r2SCAN gives CaAuIn2 [Cmcm] an isochoric heat capacity C_V at T = 50 K of 49.2 J/(mol K), an isochoric heat capacity C_V at T = 100 K of 80.4 J/(mol K), an isochoric heat capacity C_V at T = 200 K of 94.0 J/(mol K), an isochoric heat capacity C_V at T = 298 K of 97.2 J/(mol K), an isochoric heat capacity C_V at T = 600 K of 99.2 J/(mol K) and an isochoric heat capacity C_V at T = 1000 K of 99.6 J/(mol K). r2SCAN+rVV10 predicts that Ba₄HfS₆ [R3̄c] has an isochoric heat capacity C_V at T = 50 K of 94 J/(mol K), an isochoric heat capacity C_V at T = 100 K of 180 J/(mol K), an isochoric heat capacity C_V at T = 200 K of 242 J/(mol K), an isochoric heat capacity C_V at T = 298 K of 258 J/(mol K), an isochoric heat capacity C_V at T = 600 K of 271 J/(mol K) and an isochoric heat capacity C_V at T = 1000 K of 273 J/(mol K).